Calculated properties

α-germanium / AM05 / volume of the unit cell 183.2 Å³ / number of atoms in the cell 8
tetragonal Mn4Cu2Ga2N [No. 123] / r2SCAN / volume of the unit cell 115.0 Å³ / number of atoms in the cell 9 / volume per atom 12.78 Å³
triclinic Ba3Cr4Sb(PO4)8 [No. 1] / r²SCAN+U / unit cell volume (48 atoms) 635.5 Å³ / volume per atom 13.24 Å³
tetragonal FeIr3Al2 [No. 123] / r2SCAN / unit-cell volume 80.82 Å³ / number of formula units Z 1
rhombohedral Hf2TiN3 [No. 155] / SevenNet-0 (machine-learned potential) / conventional cell volume (hexagonal axes, 18 atoms) 204.0 Å³
TiCoSi [P-62m] / PBE / volume of the unit cell 116.7 Å³ / number of atoms in the cell 9
rhombohedral TaNCl [No. 166] / r²SCAN+rVV10 / cell volume (hexagonal axes, Z = 6) 288.4 Å³
CaMg(O2)2 [R-3] / r²SCAN+rVV10 / unit cell volume (hexagonal axes) 802.8 Å³ / number of atoms in the cell 72 / volume per atom 11.15 Å³
Hg2Zn4Se5Te [P3m1] / Stillinger-Weber (force field) / unit-cell volume (Z = 1) 302.3 Å³
Li4As2O7 [P-1] / HSE06 / unit cell volume (26 atoms) 304.7 Å³
tetragonal CuIn6Bi [No. 123] / PBEsol / unit cell volume (Z = 1) 193.7 Å³
trigonal Bi3Ga2IrO9 [No. 147] / HSE06+D3 / cell volume (Z = 2) 425.4 Å³ / volume per atom 14.18 Å³
CoAgCu2 [P2] / EAM (force field) / volume of the conventional unit cell 106.5 Å³ / number of formula units Z 2
trigonal TaB2Se4 [No. 156] / r2SCAN / volume of the conventional unit cell 137.3 Å³ / number of atoms in the cell 7
orthorhombic Ba2ZnAs2 [No. 72] / r²SCAN+rVV10 / unit cell volume 604.0 Å³ / number of formula units Z 4
Ru2NiCu5 [P3m1] / r2SCAN / volume of the conventional unit cell 96.62 Å³ / number of atoms in the cell 8
tetragonal Co2ZnSi [No. 123] / PET-OMat-S (machine-learned potential) / conventional cell volume (4 atoms) 44.93 Å³
cubic V4RhPt [No. 216] / r2SCAN / conventional cell volume 320.6 Å³ / number of formula units Z 4 / volume per atom 13.36 Å³
tetragonal Ag3CuAl4Si4S16 [No. 81] / HSE06 / conventional cell volume (Z = 1) 610.1 Å³
CuTi4Se8 [P-3m1] / r²SCAN+rVV10 / unit cell volume (13 atoms) 266.0 Å³
cubic SrCaFePbO6 [No. 216] / BEEF-vdW / unit cell volume 540.8 Å³ / number of atoms in the cell 40
orthorhombic ordered CdTe0.5Se0.5 [No. 26] / PBEsol / cell volume (8 atoms) 249.8 Å³
cubic TaRh2In [No. 225] / MACE-MPA-0 (machine-learned potential) / unit cell volume (16 atoms) 263.4 Å³ / volume per atom 16.46 Å³
hexagonal FrLuTe2 [No. 194] / HISS / unit cell volume (8 atoms) 312.1 Å³
orthorhombic VTe5 [No. 63] / r²SCAN+rVV10 / unit cell volume (24 atoms) 758.9 Å³
orthorhombic W2PtNi [No. 25] / PBEsol / volume of the unit cell 56.44 Å³ / number of atoms in the cell 4
monoclinic ZrNbMoS5 [No. 8] / r²SCAN+rVV10 / unit cell volume 597.8 Å³ / number of atoms in the cell 32 / volume per atom 18.68 Å³
monoclinic HfSnS2Se2 [No. 12] / vdW-DF3-opt2 / volume of the unit cell (12 atoms) 291.0 Å³
MgGa2S4 [R3m] / r2SCAN / volume of the unit cell (hexagonal axes, Z = 6) 813.6 Å³
orthorhombic NiRu3Co2 [No. 38] / PBEsol / volume of the unit cell 142.6 Å³ / number of formula units Z 2 / volume per atom 11.89 Å³
tetragonal Mn2Zr2CGe2 [No. 139] / LDA / unit-cell volume (Z = 2) 192.4 Å³
orthorhombic RuGa2 [No. 70] / BEEF-vdW / cell volume V 351.6 Å³ / number of atoms in the cell 24